Computed values

According to r2SCAN+rVV10, Mn2Te6Tl3V (space group C2/m) has a DOS at E_F of 0.39 per eV per atom.
At the r2SCAN+rVV10 level, CuInSe2(110) on CuGaSe2(110) (remark: this method missed its lab check) shows a band offset CBM(film) − CBM(substrate) of -0.51 eV.
According to HSE06 hybrid DFT, Ag2TeI4 (space group I4/m) has a softest optical mode frequency at q = 0 (negative if unstable) of 31.01 cm^-1.
According to r2SCAN+rVV10, GeSbTe glass (atomic ratio Ge:Sb:Te = 34:30:36) (remark: a learned potential made the glass) has a density of 5.694 g/cm3, a tensile modulus of 30.944 GPa, a mean coordination number ⟨r⟩ of 3.090, an average nearest-neighbor bond length of 2.734 Å and an energy of formation from the elements of 0.089 eV atom⁻¹.
At the DFT (PBEsol) level, AlB3N3Sb (space group R3m) shows a ΔE_f of -0.27 eV atom⁻¹.
According to DFT (PBE), bismuthinite (Bi2S3) (space group Pnma) (remark: from a calculation that gave no moduli) has a c11 of 18.0 GPa, a c12 of 11.5 GPa, a c13 of 11.1 GPa, a c33 of 53.3 GPa, a c44 of 24.6 GPa and a c66 of -2.5 GPa.
At the r2SCAN meta-GGA level, Cu3F8 (space group P21/c) shows a shortest Cu–F bond length of 1.85 Å.
According to r2SCAN meta-GGA, MgHfAu6 (space group C2/m) has a L* value of 82, a CIELAB a* of 0.00, a CIE b* of 4 and a chroma C* of 4.
At the r2SCAN meta-GGA level, Ba2NbO6Y (space group I4/m) (at T = 300 K) shows a frequency below which phonons contribute 50% of κ_L in 100 nm grains of 140 cm^-1 and a frequency below which phonons contribute 90% of κ_L in 100 nm grains of 309 cm^-1.
At the r2SCAN+D3(BJ) level, AgCaClSe (space group R-3m) (+3% biaxial strain in (0001), no Poisson relaxation) shows a softest optical mode frequency at q = 0 (negative if unstable) of 40.65 cm^-1.
According to r2SCAN meta-GGA, CaK3Np2O9 (space group P-3m1) has a V/N of 15.6 Å³ per atom.
According to r2SCAN+U, Ba2O6PuY (space group I4/m) has a number of electrons in occupied 5f states per Pu atom of 4.6, an occupied Pu 5f band centre relative to the VBM of -1.52 eV, a number of electrons in occupied 2p states per O atom of 4.9 and an occupied O 2p band centre relative to the VBM of -1.99 eV.